formula; space group; method; result
ScAl2P6; P6/mmm; vdW-DF3-opt2; "unit cell volume 165.8 Å³; number of formula units Z 1"
In3Ga4SbAs6; Cm; GFN1-xTB (tight binding); unit cell volume (Z = 2) 701.8 Å³